La2Zn3Al6 (No. 189) / r2SCAN meta-GGA / G 63.9 GPa / Young's modulus E 150 GPa / Poisson ratio 0.18 / ρ_calc 4.75 g/cm3 / incompressibility K 77.1 GPa / elastic anisotropy (universal index) 0.03
CaAg2Ge2 (No. 139), fixed CaNi2Ge2 cell / LAK / calculated bandgap energy 0.00 eV
CdZnTeSe (Cc) / r2SCAN+rVV10 / Cd root mean square displacement (1D RMSD) at 0 K 0.047 Å / Zn root mean square displacement (1D RMSD) at 0 K 0.050 Å / Te root mean square displacement (1D RMSD) at 0 K 0.041 Å / Se root mean square displacement (1D RMSD) at 0 K 0.044 Å
oxygen (No. 136), at a pressure of 2 GPa / DFT-LDA / highest spin magnetic moment among all atomic sites 0.543 μ_B